First-principles data

Li7RbSi2O8 (No. 12) by r²SCAN → 4p orbital population per Rb atom (occupied states) 5.9, DOS-weighted average of E − E_VBM over occupied Rb 4p states -9.28 eV, 3p orbital population per Si atom (occupied states) 0.9, DOS-weighted average of E − E_VBM over occupied Si 3p states -3.42 eV, 2p orbital population per O atom (occupied states) 5.3, DOS-weighted average of E − E_VBM over occupied O 2p states -1.81 eV